{"formula": "Ga3Fe2", "sg": "#164", "xc": "r2SCAN meta-GGA", "unit-cell volume [Å³]": 73.55, "number of atoms in the cell": 5, "volume per atom [Å³]": 14.71}